When the (110) facet of cubic TaW2Mo (F-43m, cubic) (slab thickness = 6.7 Å) is calculated with DFT (PBEsol), the workfunction is 4.81 eV.

When tetragonal Pd5TlP (P4/mmm, tetragonal) is calculated with r2SCAN meta-GGA, the (1/ρ)(dρ/dT) at 300 K is 0.36 % per K, the resistivity ρ at T = 77 K is 2.5 μΩ·cm, the 8 nm wire resistivity at 300 K along the best of three axes is 34 μΩ·cm, the current-weighted MFP at 300 K is 26 nm, the Drude lifetime τD at T = 300 K is 33 fs and the Wiedemann–Franz electronic thermal conductivity at 300 K is 53 W/m-K.

When Zn3TeS2 (Cc) is calculated with r2SCAN meta-GGA, the magnetic moment per atom is 0.00 Bohr magnetons per atom.

We ran HSE06 hybrid DFT on Au3Bi2Sb (Cmcm) and found that its theoretical band gap is 0.00 eV.

We ran SCAN on orthorhombic Ga2NP (Pmn2_1, orthorhombic) and found that its theoretical band gap is 0.00 eV.

When W2Fe5AlB2 (P4/mbm) is calculated with r2SCAN meta-GGA, the EFG tensor eigenvalue Vzz for W is -18.1 ×10²¹ V/m², the quadrupole asymmetry parameter for tungsten is 0.98, the EFG tensor eigenvalue Vzz for Al is -0.10 ×10²¹ V/m², the quadrupole asymmetry parameter for aluminum is 0.00, the magnitude of the Al quadrupole coupling constant is 0.337 MHz and the highest pure quadrupole resonance frequency of aluminum is 0.101 MHz.

When the (110) surface of Ba11In6O3 (I4/mcm) (ending in half a plane of Ba over Ba6O4) is calculated with r2SCAN meta-GGA, the workfunction is 2.26 eV.

We ran r2SCAN with spin–orbit coupling on orthorhombic FrFe2Te3 (Cmcm, orthorhombic) and found that its Fe orbital moment for magnetization along the a axis is 0.106 μ_B and its orbital moment μL of Fe for spins parallel to the c axis is 0.108 μ_B.